DFT results

LAK predicts that Li$_{2}$Ti$_{7}$Nb$_{6}$O$_{30}$ in P3, no. 143 (-4.5% uniaxial strain along [1-100]) has an average electron effective mass of 3.23 mₑ.
r2SCAN+U+rVV10 gives Cs$_{3}$Mn$_{2}$Br$_{2}$Cl$_{5}$ in I4/mmm, no. 139 a splitting between the top valence band and the next same-spin band of 0.00 eV.
HSE06 + SOC gives hole transport in Sr(N$_{3}$)$_{2}$ in Fddd, no. 70 (remark: The holes are so heavy that they may hop rather than move in bands, which the calculation assumes) an absolute Seebeck coefficient S(T = 600 K) at doping level N = 1e+18 cm⁻³ of 836 uV/K, an absolute Seebeck coefficient S(T = 600 K) at doping level N = 1e+19 cm⁻³ of 638 uV/K, an absolute Seebeck coefficient S(T = 600 K) at doping level N = 1e+20 cm⁻³ of 439 uV/K and an absolute Seebeck coefficient S(T = 600 K) at doping level N = 1e+21 cm⁻³ of 241 uV/K.
r²SCAN gives the (10$\bar{1}$2) surface plane of Mg$_{2}$Cu$_{3}$Si in P6$_{3}$/mmc, no. 194 (remark: on (10−12), N next to Cu and Mg, H to Cu) an E$_{ads}$(dissociated NH$_{3}$, adjacent fragments, r2SCAN) of -1.08 eV.
r2SCAN+U gives FeHfSbO$_{6}$ in P4$_{2}$nm, no. 102 a modulus of elasticity in shear of 103 GPa, a Young's modulus E of 266 GPa, a negative ratio of transverse to axial strain of 0.29, a density of 7.18 g/cm^3, a bulk modulus under hydrostatic loading of 208 GPa and a universal anisotropy index (5G_V/G$_{R}$ + K$_{V}$/K$_{R}$ − 6) of 1.3.
r²SCAN predicts that Cr(Se$_{2}$O$_{5}$)(SeO$_{4}$) in Cc, no. 9 has an E above hull of 73 meV per atom, a cohesive energy (E$_{coh}$) of 3.75 eV atom⁻¹ and a density of 3.77 g/cm^3.
MACE-MPA-0 (machine-learned potential) predicts that Hf$_{3}$VN$_{4}$ in P$\bar{6}$m2, no. 187 has a cell volume per atom of 11.0 A^3/atom.
HSE gives SnTi2CGe2 in I-4m2 (remark: doubtful: it relaxed to a cell whose proportions differ from the given one's by over 8%) a DOS within ~0.2 eV of E$_{F}$ of 0.355 states/eV per atom.